DFT results

crystal; space group; functional; result
K2CePuO4; P2/m, No. 10; r2SCAN+U; "unit cell volume 141.4 Å³; number of formula units Z 1"
Al4N2PSb; R3m, No. 160; rev-vdW-DF2; "volume of the unit cell (hexagonal axes) 392.2 Å³; number of atoms in the cell 24; volume per atom 16.34 Å³"
Al5N2PAs2; Cm, No. 8; HISS+SOC; cell volume (20 atoms) 322.9 Å³
LiH7S4O16; P-1, No. 2; r2SCAN+rVV10; "volume of the unit cell 294.6 Å³; number of atoms in the cell 28; volume per atom 10.52 Å³"
In6P5As; Cm, No. 8; PET-MAD-S 1.6 (machine-learned potential); conventional cell volume (Z = 2) 627.5 Å³
NaAg2AlF6; R-3, No. 148; DFT-r2SCAN; "unit-cell volume (hexagonal axes) 371.2 Å³; number of formula units Z 3"
AlB7N8; Imm2, No. 44; r2SCAN+D3(BJ); "cell volume (Z = 2) 308.8 Å³; volume per atom 9.651 Å³"
sinoite (Si2ON2); -; r2SCAN+rVV10; "volume of the unit cell (Z = 4) 235.6 Å³; volume per atom 11.78 Å³"